Computed values

| Formula | Space group | Functional | Remark | Result |
|---|---|---|---|---|
| Ga4PAsSb2 | P3m1 | PBE | - | unit cell volume 209.7 Å³; number of formula units Z 1 |
| LuSc₃O₆ | R3, No. 146 | r2SCAN+rVV10 | - | unit cell volume (hexagonal axes) 360.7 Å³; number of atoms in the cell 30 |
| Hf₃SnO₈ | I4̄2m, No. 121 | PBE | - | unit cell volume (Z = 2) 271.9 Å³ |
| Sc₄AgGa₂In | R3̄m, No. 166 | PET-OMat-S (machine-learned potential) | - | unit cell volume (hexagonal axes, 24 atoms) 488.1 Å³; volume per atom 20.34 Å³ |
| SiPb | I-4m2 | PBEsol | - | unit cell volume (Z = 2) 98.15 Å³ |
| β-barium tetraborate | - | r2SCAN | - | unit cell volume (48 atoms) 426.7 Å³ |
| LaCd₂ | Fd3̄m, No. 227 | PBEsol | - | unit cell volume (Z = 8) 598.0 Å³ |
| cubic perovskite KMgF3 | Pm-3m | SevenNet-l3i5 (machine-learned potential) | - | unit cell volume (Z = 1) 66.54 Å³ |
| AuHg₂GaTe₄ | I4̄2m, No. 121 | PBEsol | - | unit cell volume 511.0 Å³; number of atoms in the cell 16; volume per atom 31.94 Å³ |
| BeTiCTe | I212121 | PET-MAD-S 1.6 (machine-learned potential) | doubtful: it relaxed to a cell whose proportions differ from the given one's by over 8% | unit cell volume 281.0 Å³; number of formula units Z 4 |
| C₂₆H₁₀N₄Se₄ | P1̄, No. 2 | r2SCAN+rVV10 | - | unit cell volume (44 atoms) 532.5 Å³ |
| PbCaF₄ | I4₁/amd, No. 141 | HSE06 | - | unit cell volume (Z = 4) 373.6 Å³; volume per atom 15.57 Å³ |
| L12 Ni₃Pd | - | PBEsol | - | unit cell volume (4 atoms) 46.08 Å³ |
| Sr₃N₈ | P4/mmm, No. 123 | r2SCAN+rVV10 | - | unit cell volume 180.9 Å³; number of formula units Z 1 |
| CaCuSb | P4/nmm, No. 129 | r2SCAN | - | unit cell volume (Z = 2) 137.3 Å³ |
| Cd₂Si₂PAs₃ | C2, No. 5 | r2SCAN | - | unit cell volume 371.7 Å³; number of formula units Z 2; volume per atom 23.23 Å³ |
| Al₂AsSb | Pmc2₁, No. 26 | HSE06 | - | unit cell volume 207.9 Å³; number of atoms in the cell 8; volume per atom 25.98 Å³ |
| Ru₃RhAl₄ | P4/mmm, No. 123 | PBEsol | - | unit cell volume (Z = 1) 105.2 Å³; volume per atom 13.15 Å³ |
| CdZnSe₂ | R3m, No. 160 | r2SCAN+D4 | - | unit cell volume (hexagonal axes) 305.2 Å³; number of formula units Z 3; volume per atom 25.43 Å³ |
| RuP | Cmcm | PBEsol | - | unit cell volume 118.7 Å³; number of formula units Z 4 |
| ZrTa₄Mo | Amm2, No. 38 | EAM (force field) | - | unit cell volume 218.6 Å³; number of formula units Z 2 |
| 1T-platinum disulfide | - | PBE+D3 | - | unit cell volume 51.84 Å³; number of formula units Z 1 |
| CsCrSe₂ | Fd3̄m, No. 227 | PBE | - | unit cell volume (64 atoms) 1720 Å³; volume per atom 26.88 Å³ |
| LiSrAl3 | I-4m2 | LDA | - | unit cell volume (10 atoms) 214.5 Å³ |